r²SCAN+U predicts that CrThAsO<sub>6</sub> (space group P-31c, no. 163) (temperature: 300) has a four-phonon scattering fraction for heat-carrying modes at 300 K from the Boltzmann transport equation with r2SCAN+U of 3.1 % and a Λ<sub>50</sub> (r2SCAN+U phonon BTE, 300 K) of 37.8 nm.

r²SCAN+U+rVV10 gives MgNiO<sub>2</sub> (space group R-3m, no. 166) (temperature: 300) a four-phonon scattering fraction for heat-carrying modes at 300 K from the Boltzmann transport equation with r2SCAN+U of 5.6 % and a Λ<sub>50</sub> (r2SCAN+U phonon BTE, 300 K) of 41.9 nm.